BEEF-vdW predicts that tetragonal Ta3Ag (P4/mmm, #123) has a mean density of states in a window of roughly ±0.4 eV centred on E_F of 0.909 states/eV per atom.

r2SCAN predicts that tetragonal Y2FeIr3P4 (P-4m2, #115) has an intraband plasma frequency of 2.05 eV, an rms Fermi velocity ⟨v_F²⟩^(1/2) of 2.45 ×10⁵ m/s, a ρλ of 33.7 ×10⁻¹⁶ Ω m², an ω_p,min of 1.25 eV, a largest intraband plasma frequency of 2.35 eV and a ρ_0λ along the best axis of 26.7 ×10⁻¹⁶ Ω m².